Co2Ir4MoTa (space group Pm) | HSE06 | volume of the conventional unit cell: 108.1 Å³ | number of formula units Z: 1
aluminum arsenide (AlAs) (space group P42/mnm) | r²SCAN | unit cell volume: 191.6 Å³ | number of atoms in the cell: 8 | volume per atom: 23.95 Å³
CuSbSr (space group P4/nmm) | SevenNet-0 (machine-learned potential) | conventional cell volume: 154.8 Å³ | number of formula units Z: 2 | volume per atom: 25.80 Å³
silver thioarsenite (Ag3AsS3) (space group R3c) | GGA-PBEsol | conventional cell volume (hexagonal axes): 862.2 Å³ | number of formula units Z: 6
ordered CsGeCl1.5Br1.5 (space group P-4m2) | GGA-PBE | unit cell volume (10 atoms): 330.1 Å³ | volume per atom: 33.01 Å³
WC-type NbN (space group P-6m2) | CHGNet 0.3.0 (machine-learned potential) | volume of the unit cell: 22.23 Å³ | number of formula units Z: 1 | volume per atom: 11.12 Å³
Cu31O48Tl (space group R3) | r²SCAN+U | volume of the unit cell (hexagonal axes, 240 atoms): 2294 Å³
InLaNSc2 (space group P4/mmm) | GGA-PBEsol | conventional cell volume (Z = 1): 102.5 Å³
Mg7MnO8 (space group P4/mmm) | GGA-PBEsol | unit-cell volume (16 atoms): 152.5 Å³
I6Li2Te (space group R-3) | optB88-vdW | unit cell volume (hexagonal axes): 978.3 Å³ | number of formula units Z: 3
lithium gallium sulfide (LiGaS2) (space group Pca21) | PET-OMAD-S+D3(BJ) (machine-learned potential) | unit-cell volume: 307.4 Å³ | number of formula units Z: 4
AuBeCsS2 (space group Cccm) | HSEsol | unit cell volume (20 atoms): 470.8 Å³
Ag2Al6Fe3Mn (space group I4mm) | PET-OMat-S (machine-learned potential) | volume of the unit cell (Z = 2): 327.0 Å³
molybdenum tribromide (MoBr3) (space group Pmmn) | RPBE (remark: it relaxed far from the starting structure) | cell volume: 718.6 Å³ | number of formula units Z: 4 | volume per atom: 44.91 Å³
Pd2PtZn6 (space group C2/m) | SevenNet-l3i5 (machine-learned potential) | volume of the unit cell (Z = 2): 263.4 Å³ | volume per atom: 14.63 Å³
LuAP (LuAlO3) (space group Ia-3) | r²SCAN | unit cell volume (Z = 32): 1795 Å³